Calculated properties

Calculations on interstitial Br in amorphous ZrO2 (mean over sites) with r²SCAN (remark: the same calculation in HSE06 failed its lab check; a learned potential made the glass) yield an ε(+/0) − E_v of 1.68 eV, an ε(0/−) − E_v of 0.70 eV and an ε(+/−) − E_v of 1.19 eV.
With r²SCAN, we obtain for Co7Zr4Si6 (space group #229) a cell volume per atom of 13.4 Å³/atom.